Calculated properties

| Compound | Space group | System | Functional | Remark | Result |
|---|---|---|---|---|---|
| Fr3K2AgSb2 | R-3m | - | DFT (PBEsol) | - | hole mass (harmonic mean over directions) 1.067 m_e; shear modulus (Hill average) 8.32 GPa; Young's modulus (Hill average) 21.20 GPa; elastic constant C11 29.69 GPa; elastic constant C12 10.68 GPa; elastic constant C13 5.69 GPa |
| Ag2PdIrF8 | P-1 | - | r2SCAN meta-GGA | - | highest phonon frequency 598 cm-1; highest longitudinal phonon frequency at gamma 588 cm-1; mean phonon frequency 245 cm-1; Debye temperature of the mean phonon frequency 470 K; widest phonon gap 37 cm-1; zero point energy 45.5 meV/atom |
| CaNi6Sn6 | Immm | 119Sn Mössbauer resonance | r2SCAN meta-GGA | - | mean isomer shift against CaSnO3 or SnO2 1.75 mm/s |
| La2NiAu3Sn4 | P-4m2 | - | r2SCAN meta-GGA | - | interband ε2 (0.5 eV) 54; interband ε2 (0.75 eV) 28; interband ε2 (1 eV) 20; interband ε2 (1.25 eV) 27; interband ε2 (1.5 eV) 24; interband ε2 (2 eV) 18 |
| La3LuBiSb3 | Amm2 | -0.75% equibiaxial strain in (001) | PET-OMAD-S (machine-learned potential) | doubtful: it relaxed to a cell whose proportions differ from the given one's by over 8% | energy relative to the unstrained cell 0.988 meV/atom; mean in-plane stress, positive in tension -0.601 GPa |
| SrCmVO4 | Aem2 | - | HSE06 hybrid DFT | - | calculated band gap 2.47 eV |
| Mn2FeGeC | C2/m | - | r2SCAN meta-GGA | - | plasma frequency 3.11 eV; rms Fermi velocity 3.48 ×10⁵ m/s; resistivity times mean free path 18.9 ×10⁻¹⁶ Ω m²; lowest plasma frequency 2.78 eV; highest plasma frequency 3.59 eV; resistivity times mean free path along best axis 14.2 ×10⁻¹⁶ Ω m² |
| Pt5CdP | P4/mmm | - | r2SCAN meta-GGA | - | density 16.90 g/cm³; energy above competing phases -56 meV/atom; cohesive energy 5.11 eV/atom; states at Fermi level 0.40 per eV per atom |